DFT results

1. La2AuGa in Amm2: DFT (r2SCAN) magnetic moment 0.03 μB/atom
2. Na2Sm2Ti3O10 in I4/mmm: DFT (r2SCAN) (remark: 4f levels left out) energy above hull 46 meV/atom, density 5.26 g/cm³
3. ScPaTe4 in C2/m: r2SCAN+rVV10 energy above hull 27 meV/atom, cohesive energy 4.64 eV/atom, density 6.34 g/cm³, formation energy with spin-orbit coupling -1.145 eV/atom
4. K6MoP4 in P63mc: hybrid DFT (HSE06) calculated least direct gap 1.58 eV, calculated band gap with spin-orbit coupling 1.49 eV
5. IrF4 (iridium(IV) fluoride) in Fdd2: DFT (r2SCAN) Curie temperature 24 K, mean field temperature 37 K, Curie Weiss temperature 37 K, magnon bandwidth 35 meV, spin wave stiffness 38 meV Å², exchange stiffness 0.24 pJ/m
6. Hf8Rh2O in C2/m: DFT (r2SCAN) interband ε2 (0.5 eV) 74, interband ε2 (0.75 eV) 53, interband ε2 (1 eV) 41, interband ε2 (1.25 eV) 29, interband ε2 (1.5 eV) 25, interband ε2 (2 eV) 22
7. elemental silicon-I, N_Si-Se_Si complex: hybrid DFT (HSE06) binding energy (positive if they attract) (N_Si(0) + Se_Si(+1) → N_Si–Se_Si(+1)) 2.54 eV, binding energy (positive if they attract) (N_Si(0) + Se_Si(0) → N_Si–Se_Si(0)) 2.38 eV
8. Ti3B4(001)/InTe(100): r2SCAN+rVV10 work of separation 2.18 J/m², shortest distance across 2.88 Å, contact potential -0.45 eV
9. CdZnS2 in P-4m2: DFT (r2SCAN) refractive indices for light polarised (across c) 2.339, refractive indices for light polarised (along c) 2.356
10. Mg5Zn2Al in P63/mmc: DFT (r2SCAN) states at the Fermi level per eV per atom of its element (Zn 3d) 0.005, states at the Fermi level per eV per atom of its element (Al 3p) 0.20
11. La2YCu9 in R-3m: DFT (r2SCAN) bulk modulus 97 GPa
12. ScPdCuGe2 in I-4m2, -2.4% (001) biaxial strain: SevenNet-l3i5 (machine-learned potential) (remark: without LO-TO splitting) highest zone-center phonon 303 cm-1